Task: estimate the GLLB-SC result for KYGeS₄ (space group P2₁, monoclinic).
Answer: computed excess of the least direct gap over the band gap in GLLB-SC 0.00 eV